Calculated properties

Within r²SCAN+rVV10, amorphous As20Sb11Te69 (remark: a learned potential made the glass) is found to have a vibrational entropy at 300 K of 5.93 k_B per atom and an E_ZPE of 18.3 meV/atom.
Within r²SCAN+rVV10, glassy 75SiO2-13.1La2O3-11.9B2O3 (mol%) (remark: a learned potential made the glass) is found to have a vibrational entropy at 300 K of 1.97 k_B per atom and an E_ZPE of 98.5 meV/atom.
glassy Si0.79B0.21O0.948N0.632 was studied in r²SCAN+rVV10 (remark: a learned potential made the glass), where its vibrational entropy at 300 K equals 1.40 k_B per atom and its E_ZPE equals 113 meV/atom.
a-Co69B18Zr13 was studied in DFT-r2SCAN (remark: a learned potential made the glass), where its vibrational entropy at 300 K equals 3.25 k_B per atom and its E_ZPE equals 45.5 meV/atom.
a-Fe73Ni14P13 was studied in DFT-r2SCAN (remark: a learned potential made the glass), where its vibrational entropy at 300 K equals 3.50 k_B per atom and its E_ZPE equals 38.4 meV/atom.
glassy Sb27Ge5Se68 was studied in r²SCAN+rVV10 (remark: a learned potential made the glass), where its vibrational entropy at 300 K equals 5.30 k_B per atom and its E_ZPE equals 23.1 meV/atom.
a-Co62P24Si14 was studied in DFT-r2SCAN (remark: a learned potential made the glass), where its vibrational entropy at 300 K equals 3.05 k_B per atom and its E_ZPE equals 46.2 meV/atom.
amorphous Si37Ta34Hf29 oxide was studied in r²SCAN+rVV10 (remark: a learned potential made the glass), where its vibrational entropy at 300 K equals 2.23 k_B per atom and its E_ZPE equals 82.1 meV/atom.
amorphous Si69Zn31 oxide was studied in r²SCAN+rVV10 (remark: a learned potential made the glass), where its vibrational entropy at 300 K equals 2.02 k_B per atom and its E_ZPE equals 93.7 meV/atom.
a-Fe52Co34B14 was studied in DFT-r2SCAN (remark: a learned potential made the glass), where its vibrational entropy at 300 K equals 3.22 k_B per atom and its E_ZPE equals 44.4 meV/atom.
amorphous C85Si10H5 at 2.803 g/cm³ was studied in r²SCAN+rVV10 (remark: a learned potential made the glass), where its vibrational entropy at 300 K equals 0.676 k_B per atom and its E_ZPE equals 160 meV/atom.
Within r²SCAN+rVV10, glassy 85.7SiO2-14.3P2O5 (mol%) (remark: a learned potential made the glass) is found to have a vibrational entropy at 300 K of 1.73 k_B per atom and an E_ZPE of 106 meV/atom.
Within r²SCAN+rVV10, glassy Si0.76B0.24O0.94N0.627 (remark: a learned potential made the glass) is found to have a vibrational entropy at 300 K of 1.41 k_B per atom and an E_ZPE of 114 meV/atom.
Within r²SCAN+rVV10, glassy Ge47Ga19Se34 (remark: a learned potential made the glass) is found to have a vibrational entropy at 300 K of 4.43 k_B per atom and an E_ZPE of 29.3 meV/atom.
amorphous As46Ge20Se34 was studied in r²SCAN+rVV10 (remark: a learned potential made the glass), where its vibrational entropy at 300 K equals 4.64 k_B per atom and its E_ZPE equals 28.5 meV/atom.
amorphous Zr66.7Co16.6Fe16.6 was studied in DFT-r2SCAN (remark: a learned potential made the glass), where its vibrational entropy at 300 K equals 4.56 k_B per atom and its E_ZPE equals 26.1 meV/atom.
Within r²SCAN+rVV10, amorphous Si56Ti21Ca13B10 oxide (remark: a learned potential made the glass) is found to have a vibrational entropy at 300 K of 1.89 k_B per atom and an E_ZPE of 95.8 meV/atom.
Within r²SCAN+rVV10, amorphous Hf51Zr29Y12Ti8 oxide (remark: a learned potential made the glass) is found to have a vibrational entropy at 300 K of 2.37 k_B per atom and an E_ZPE of 67.5 meV/atom.
Within r²SCAN+rVV10, glassy 40.8Al2O3-59.2SiO2 (mol%) (remark: a learned potential made the glass) is found to have a vibrational entropy at 300 K of 1.62 k_B per atom and an E_ZPE of 97.1 meV/atom.
Within DFT-r2SCAN, a-Co82B13Fe5 (remark: a learned potential made the glass) is found to have a vibrational entropy at 300 K of 3.24 k_B per atom and an E_ZPE of 44.0 meV/atom.
amorphous Ga26Ge12Se62 was studied in r²SCAN+rVV10 (remark: a learned potential made the glass), where its vibrational entropy at 300 K equals 4.62 k_B per atom and its E_ZPE equals 28.5 meV/atom.
glassy As38Te62 was studied in r²SCAN+rVV10 (remark: a learned potential made the glass), where its vibrational entropy at 300 K equals 5.71 k_B per atom and its E_ZPE equals 20.2 meV/atom.
amorphous Hf85Mg10La5 oxide was studied in r²SCAN+rVV10 (remark: a learned potential made the glass), where its vibrational entropy at 300 K equals 2.45 k_B per atom and its E_ZPE equals 66.9 meV/atom.
Within r²SCAN+rVV10, glassy Ge25Se75 (remark: a learned potential made the glass) is found to have a vibrational entropy at 300 K of 4.87 k_B per atom and an E_ZPE of 28.1 meV/atom.